Calculations on triclinic Fe(SeO4)F (No. 2) (for T = 600 K) with r2SCAN+U yield a lattice thermal conductivity (k_L) of 2.0 W/mK, a lattice thermal conductivity κ_pure of isotopically pure material of 2.0 W/mK, a κ_ph with boundary scattering for 100 nm grains of 1.8 W/mK, a lattice component of thermal diffusivity of 0.71 mm²/s, an isochoric heat capacity per unit volume of 2.83 MJ/(m³ K) and a heat-capacity-weighted mean anharmonic linewidth relative to frequency (%) of 5.8.

With DFT (r2SCAN), we obtain for monoclinic MgTeO4 (No. 13) (for T = 300 K) a lattice thermal conductivity (k_L) of 13 W/mK, a lattice thermal conductivity κ_pure of isotopically pure material of 13 W/mK, a κ_ph with boundary scattering for 100 nm grains of 7.6 W/mK, a lattice component of thermal diffusivity of 4.7 mm²/s, an isochoric heat capacity per unit volume of 2.68 MJ/(m³ K) and a heat-capacity-weighted mean anharmonic linewidth relative to frequency (%) of 1.0.

With DFT (r2SCAN), we obtain for CaHfWO6 (P-31c) (at 300 K) a phonon thermal conductivity along the a axis of 5.4 W/mK, a lattice thermal conductivity along [010] of 5.4 W/mK and a c-axis lattice thermal conductivity of 2.5 W/mK.

With DFT (r2SCAN), we obtain for monoclinic CeCuS2 (No. 14) (for T = 300 K) a phonon thermal conductivity along the a axis of 1.1 W/mK, a lattice thermal conductivity along [010] of 1.1 W/mK and a c-axis lattice thermal conductivity of 1.1 W/mK.

With DFT (r2SCAN), we obtain for monoclinic YNbO4 (No. 13) (for T = 600 K) a phonon thermal conductivity along the a axis of 3.7 W/mK, a lattice thermal conductivity along [010] of 3.0 W/mK and a c-axis lattice thermal conductivity of 3.9 W/mK.

With DFT (r2SCAN), we obtain for orthorhombic ZnGeAsP (No. 24) (for T = 600 K) a phonon thermal conductivity along the a axis of 10 W/mK, a lattice thermal conductivity along [010] of 11 W/mK and a c-axis lattice thermal conductivity of 10 W/mK.

With r2SCAN+rVV10, we obtain for triclinic Tl2SiS3 (No. 2) (for T = 300 K) a lattice thermal conductivity (k_L) of 0.45 W/mK, a lattice thermal conductivity κ_pure of isotopically pure material of 0.45 W/mK, a κ_ph with boundary scattering for 100 nm grains of 0.40 W/mK, a lattice component of thermal diffusivity of 0.31 mm²/s, an isochoric heat capacity per unit volume of 1.44 MJ/(m³ K) and a heat-capacity-weighted mean anharmonic linewidth relative to frequency (%) of 6.2.

With DFT (r2SCAN), we obtain for olivine Mn2GeS4 (for T = 600 K) a lattice thermal conductivity (k_L) of 1.3 W/mK, a lattice thermal conductivity κ_pure of isotopically pure material of 1.3 W/mK, a κ_ph with boundary scattering for 100 nm grains of 1.1 W/mK, a lattice component of thermal diffusivity of 0.66 mm²/s, an isochoric heat capacity per unit volume of 1.99 MJ/(m³ K) and a heat-capacity-weighted mean anharmonic linewidth relative to frequency (%) of 6.9.

Calculations on monoclinic GaRuO4 (No. 14) (for T = 300 K) with DFT (r2SCAN) yield a phonon thermal conductivity along the a axis of 17 W/mK, a lattice thermal conductivity along [010] of 15 W/mK and a c-axis lattice thermal conductivity of 17 W/mK.

Calculations on BaMg5Si3 (Cmcm) (at 300 K) with DFT (r2SCAN) yield a phonon thermal conductivity along the a axis of 2.2 W/mK, a lattice thermal conductivity along [010] of 1.4 W/mK and a c-axis lattice thermal conductivity of 1.7 W/mK.

With r2SCAN+rVV10, we obtain for monoclinic ThPo2Br2 (No. 12) (for T = 300 K) a lattice thermal conductivity (k_L) of 0.98 W/mK, a lattice thermal conductivity κ_pure of isotopically pure material of 0.98 W/mK, a κ_ph with boundary scattering for 100 nm grains of 0.73 W/mK, a lattice component of thermal diffusivity of 0.86 mm²/s, an isochoric heat capacity per unit volume of 1.14 MJ/(m³ K) and a heat-capacity-weighted mean anharmonic linewidth relative to frequency (%) of 2.5.

With r2SCAN+U+rVV10, we obtain for hexagonal RbVBr3 (No. 185) (for T = 300 K) a lattice thermal conductivity (k_L) of 0.62 W/mK, a lattice thermal conductivity κ_pure of isotopically pure material of 0.63 W/mK, a κ_ph with boundary scattering for 100 nm grains of 0.60 W/mK, a lattice component of thermal diffusivity of 0.46 mm²/s, an isochoric heat capacity per unit volume of 1.35 MJ/(m³ K) and a heat-capacity-weighted mean anharmonic linewidth relative to frequency (%) of 7.9.

With r2SCAN+U, we obtain for La3FeO6 (Cmc21) (at 300 K) a phonon thermal conductivity along the a axis of 2.9 W/mK, a lattice thermal conductivity along [010] of 2.5 W/mK and a c-axis lattice thermal conductivity of 4.0 W/mK.

Calculations on orthorhombic Ca2Pb (No. 62) (for T = 300 K) with DFT (r2SCAN) yield a phonon thermal conductivity along the a axis of 1.1 W/mK, a lattice thermal conductivity along [010] of 1.5 W/mK and a c-axis lattice thermal conductivity of 1.2 W/mK.

With DFT (r2SCAN), we obtain for orthorhombic BaGe2 (No. 62) (for T = 300 K) a lattice thermal conductivity (k_L) of 1.0 W/mK, a lattice thermal conductivity κ_pure of isotopically pure material of 1.1 W/mK, a κ_ph with boundary scattering for 100 nm grains of 0.82 W/mK, a lattice component of thermal diffusivity of 0.80 mm²/s, an isochoric heat capacity per unit volume of 1.31 MJ/(m³ K) and a heat-capacity-weighted mean anharmonic linewidth relative to frequency (%) of 2.0.

With r2SCAN+rVV10, we obtain for orthorhombic Sr3Te2Se (No. 71) (for T = 600 K) a lattice thermal conductivity (k_L) of 2.8 W/mK, a lattice thermal conductivity κ_pure of isotopically pure material of 2.9 W/mK, a κ_ph with boundary scattering for 100 nm grains of 2.2 W/mK, a lattice component of thermal diffusivity of 2.4 mm²/s, an isochoric heat capacity per unit volume of 1.18 MJ/(m³ K) and a heat-capacity-weighted mean anharmonic linewidth relative to frequency (%) of 2.9.

Calculations on orthorhombic TaRh2 (No. 62) (for T = 600 K) with DFT (r2SCAN) (remark: metallic, and in good metals electrons carry most of the heat; the lattice part leaves out scattering by electrons, so may be too high) yield a phonon thermal conductivity along the a axis of 2.5 W/mK, a lattice thermal conductivity along [010] of 1.6 W/mK and a c-axis lattice thermal conductivity of 2.0 W/mK.

With DFT (r2SCAN), we obtain for RhPTe (P213) (at 300 K) a lattice thermal conductivity (k_L) of 23 W/mK, a lattice thermal conductivity κ_pure of isotopically pure material of 24 W/mK, a κ_ph with boundary scattering for 100 nm grains of 9.7 W/mK, a lattice component of thermal diffusivity of 12 mm²/s, an isochoric heat capacity per unit volume of 2.01 MJ/(m³ K) and a heat-capacity-weighted mean anharmonic linewidth relative to frequency (%) of 0.29.

Calculations on rhombohedral Y3O3Se (No. 148) (for T = 600 K) with DFT (r2SCAN) yield a phonon thermal conductivity along the a axis of 5.2 W/mK, a lattice thermal conductivity along [010] of 5.2 W/mK and a c-axis lattice thermal conductivity of 3.9 W/mK.

Calculations on triclinic Mn2VS4 (No. 2) (for T = 600 K) with DFT (r2SCAN) (remark: metallic, and in good metals electrons carry most of the heat; the lattice part leaves out scattering by electrons, so may be too high) yield a phonon thermal conductivity along the a axis of 3.1 W/mK, a lattice thermal conductivity along [010] of 3.3 W/mK and a c-axis lattice thermal conductivity of 3.5 W/mK.

Calculations on trigonal InSnSe (No. 164) (for T = 600 K) with r2SCAN+rVV10 (remark: metallic, and in good metals electrons carry most of the heat; the lattice part leaves out scattering by electrons, so may be too high) yield a lattice thermal conductivity (k_L) of 1.8 W/mK, a lattice thermal conductivity κ_pure of isotopically pure material of 1.8 W/mK, a κ_ph with boundary scattering for 100 nm grains of 1.4 W/mK, a lattice component of thermal diffusivity of 1.4 mm²/s, an isochoric heat capacity per unit volume of 1.30 MJ/(m³ K) and a heat-capacity-weighted mean anharmonic linewidth relative to frequency (%) of 4.0.

Calculations on 4H-BaMnO3 (No. 194) (for T = 600 K) with r2SCAN+U yield a lattice thermal conductivity (k_L) of 3.4 W/mK, a lattice thermal conductivity κ_pure of isotopically pure material of 3.4 W/mK, a κ_ph with boundary scattering for 100 nm grains of 2.7 W/mK, a lattice component of thermal diffusivity of 1.1 mm²/s, an isochoric heat capacity per unit volume of 3.04 MJ/(m³ K) and a heat-capacity-weighted mean anharmonic linewidth relative to frequency (%) of 3.2.

Calculations on rhombohedral Ca6N2Te3 (No. 167) (for T = 300 K) with r2SCAN+rVV10 yield a phonon thermal conductivity along the a axis of 2.2 W/mK, a lattice thermal conductivity along [010] of 2.2 W/mK and a c-axis lattice thermal conductivity of 3.4 W/mK.

Calculations on double perovskite Sr2CoTeO6 (for T = 300 K) with r2SCAN+U yield a lattice thermal conductivity (k_L) of 2.6 W/mK, a lattice thermal conductivity κ_pure of isotopically pure material of 2.6 W/mK, a κ_ph with boundary scattering for 100 nm grains of 2.2 W/mK, a lattice component of thermal diffusivity of 1.0 mm²/s, an isochoric heat capacity per unit volume of 2.63 MJ/(m³ K) and a heat-capacity-weighted mean anharmonic linewidth relative to frequency (%) of 2.9.